Computed values

Q: What does PBEsol give for AgInGeO4 (I-4)?
A: The polycrystalline shear modulus in the Voigt-Reuss-Hill approximation is 11.99 GPa, the Young's modulus E in the Hill approximation is 33.79 GPa, the elastic stiffness constant C11 is 92.14 GPa, the elastic stiffness constant C12 is 68.20 GPa and the elastic stiffness constant C13 is 58.62 GPa.

Task: estimate the PET-MAD-S 1.6 (machine-learned potential) result for La4N3 (Pm-3m).
Answer: polycrystalline shear modulus in the Voigt-Reuss-Hill approximation 55.59 GPa, Young's modulus E in the Hill approximation 139.9 GPa, elastic stiffness constant C11 184.7 GPa, elastic stiffness constant C12 52.57 GPa, elastic stiffness constant C44 49.52 GPa and VRH Poisson's ratio 0.259